DFT results

r2SCAN meta-GGA run on yttrium hypocarbide electride finished: net moment = 0.09 μB per atom
r2SCAN meta-GGA run on Zn8AuZr3 (R3m) finished: net moment = 0.14 μB per atom
WC run on NiBi2O6 (P42/mnm), spins ferromagnetic finished: net moment = 0.23 μB per atom
r2SCAN meta-GGA run on ZnMnS2 (P3m1) finished: net moment = 0.00 μB per atom
PBEsol+SOC run on SmAsO4 (I41/a) finished: net moment = 0.83 μB per atom
r2SCAN meta-GGA run on manganese monoselenide (P6_3/mmc), spins up-up-down-down (remark: doubtful: it relaxed to a cell whose proportions differ from the given one's by over 8%) finished: net moment = 0.00 μB per atom
r²SCAN+rVV10 run on C24H18CuN8O2 (P-1) finished: net moment = 0.00 μB per atom
r2SCAN meta-GGA run on CrV2Ge6 (C222) finished: net moment = 0.22 μB per atom
r2SCAN meta-GGA run on PuCu2Li2Se4 (C2/m) finished: net moment = 0.00 μB per atom
r2SCAN meta-GGA run on Ir3Co7 (Amm2) finished: net moment = 1.51 μB per atom
r2SCAN meta-GGA run on Ta2YN4 (Cmcm) finished: net moment = 0.00 μB per atom
HSE06 hybrid DFT run on GaLa2P (Cmcm) finished: net moment = 0.00 μB per atom
r2SCAN meta-GGA run on TaTi2Hf (P4/mmm) finished: net moment = 0.00 μB per atom
r²SCAN+U run on TiMn2O6 (P-31m) finished: net moment = 0.00 μB per atom
r2SCAN meta-GGA run on Ni2TaGa (P63/mmc) finished: net moment = 0.05 μB per atom
TM run on CrFI2 (Immm) finished: net moment = 0.75 μB per atom
r²SCAN+U+rVV10 run on Mn3LiCl8 (C2/m) finished: net moment = 1.17 μB per atom
r2SCAN meta-GGA run on CeFe6Ga6 (Immm) finished: net moment = 1.05 μB per atom
r2SCAN meta-GGA run on CaSiF6 (R-3) finished: net moment = 0.00 μB per atom
r2SCAN meta-GGA run on Sc3CoSi2 (Pnma) finished: net moment = 0.03 μB per atom
r2SCAN meta-GGA run on CuMnLa2Si4 (Amm2) finished: net moment = 0.39 μB per atom
r²SCAN+U run on CrRbF5 (Pmc2_1) finished: net moment = 0.00 μB per atom
r²SCAN+U run on MgTi3O4 (Pm-3m) finished: net moment = 0.00 μB per atom
r²SCAN+rVV10 run on BiCeTl2S4 (P2/m) finished: net moment = 0.00 μB per atom
r2SCAN meta-GGA run on Ga4In6TlRbO16 (P2/m) finished: net moment = 0.00 μB per atom
r2SCAN meta-GGA run on Ga3Ir2Sr (Cmcm) finished: net moment = 0.00 μB per atom
r²SCAN+U run on VLi2F5 (C2/c) finished: net moment = 0.00 μB per atom
HISS run on CrInCs2I6 (Fm-3m) (remark: not the ground state) finished: net moment = 0.30 μB per atom
r2SCAN meta-GGA run on Bi12O20As (I23) finished: net moment = 0.00 μB per atom
r2SCAN meta-GGA run on Sn3Ag8 (C2/m) finished: net moment = 0.00 μB per atom
r2SCAN meta-GGA run on BeZnSi2N4 (I-4) finished: net moment = 0.00 μB per atom
HSE06 hybrid DFT run on GaCuGeSiP4 (I-4) finished: net moment = 0.00 μB per atom